Computed values

According to MS-B86bl, NbZn2Al in P4/mmm has a volume of the unit cell of 60.38 Å³, a number of formula units Z of 1 and a volume per atom of 15.10 Å³.

At the DFT (r2SCAN) level, BaAu12 in Fm-3c shows a volume of the unit cell (104 atoms) of 2177 Å³.

According to DFT (r2SCAN), YAg4Sc3S8 in P3m1 has a volume of the unit cell of 344.3 Å³ and a number of atoms in the cell of 16.

At the PET-MAD-S 1.6 (machine-learned potential) level, SrK2SiS3Se in P1 shows a volume of the unit cell (8 atoms) of 214.8 Å³.

According to AM05, LaRuPb in P4/nmm has a volume of the unit cell of 151.1 Å³, a number of atoms in the cell of 6 and a volume per atom of 25.18 Å³.

At the MACE-MPA-0 (machine-learned potential) level, CaScZn2Ge2 in P-3m1 shows a volume of the unit cell of 119.2 Å³ and a number of atoms in the cell of 6.

According to DFT-PBEsol, BeAu2F4 in I-42m has a volume of the unit cell (14 atoms) of 198.3 Å³ and a volume per atom of 14.16 Å³.

According to hybrid DFT (HSE06), HfZr2Pt4As4 in I-42m has a volume of the unit cell of 450.2 Å³ and a number of atoms in the cell of 22.

According to hybrid DFT (HSE06), Ba2GaNbO6 in Fm-3m has a volume of the unit cell of 520.0 Å³, a number of atoms in the cell of 40 and a volume per atom of 13.00 Å³.

At the DFT (r2SCAN) level, Pt3Si in C2/m shows a volume of the unit cell of 238.2 Å³ and a number of atoms in the cell of 16.

At the DFT (r2SCAN) level, SrAg2GaSn in I4mm shows a volume of the unit cell of 236.5 Å³ and a number of formula units Z of 2.

According to DFT (r2SCAN), V2PdCu in P4/mmm has a volume of the unit cell of 52.65 Å³ and a number of atoms in the cell of 4.